DFT results

Within HSE06, a random alloy of CuAl(Te₀.₆₂₅Se₀.₃₇₅)₂ (I-42d) is found to have a separation between the VBM and the conduction-band edge close to wave vector (0.06, 0, 1) of 2.36 eV.

Within HSE06, a random alloy of Zr₀.₉₅Sn₀.₀₅O₂ (P2₁/c) is found to have a separation between the VBM and the conduction-band edge close to wave vector (0.45, 0, 0.14) of 5.10 eV.

Within HSE06, a random alloy of Ba₄Nb₁.₂₅Ta₀.₇₅O₉ (P6₃/m) is found to have a gap from the valence-band maximum to the Γ-point conduction-band edge of 5.51 eV.

A random alloy of ZnIn₂SeTe₃ (I-4) was studied in HSE06, where its band gap to the lowest conduction band at (0.5, 0.5, 0) on the Brillouin zone boundary equals 2.08 eV.

A random alloy of Cu2HgSnTe2.5S1.5 (I-42m) was studied in HSE06, where its band gap to the lowest conduction band at (0.5, 0.5, 0) on the Brillouin zone boundary equals 0.71 eV.